Simulation summary

1. PbBeMnO4 (Pnma): r2SCAN+U formation energy from the elements -2.02 eV atom⁻¹